Computed values

MgCd₃Te₄ [Amm2], tin on the tellurium site (SnTe) | the study of a defect (r2SCAN+rVV10, along one configuration coordinate) | width of the defect's emission band at half its height, at 300 K 0.30 eV | defect's Huang-Rhys factor 26.4